Formula, Space group, System, Method, Result
BiBaSe₂F, #129, -, HSE06, lattice constant a 4.254 Å; c-axis length 15.01 Å; density 6.400 g/cc; average nearest-neighbor distance 2.705 Å
C₂₆H₁₈N₆O₁₂, #2, -, r2SCAN+rVV10, electron effective mass in a direction tilted 3 degrees from the a axis 4.7 mₑ; electron effective mass at 8° from the normal to the ac plane 29 mₑ
Ti₄AlN₃, #194, -, RPBE, formation energy -1.32 eV atom⁻¹
Co7Al, Fm-3m, +0.75% uniaxial strain along [001], MEAM (force field), lowest zone-center optical phonon frequency (negative if imaginary) -57.80 cm^-1